| crystal | space group | method | formation energy per atom [eV/atom] |
|---|---|---|---|
| ZnGa2Te2Se2 | C2, #5 | HSE | -0.62 |
| Cs2CrBrCl5 | Fmm2, #42 | r2SCAN+U+rVV10 | -1.64 |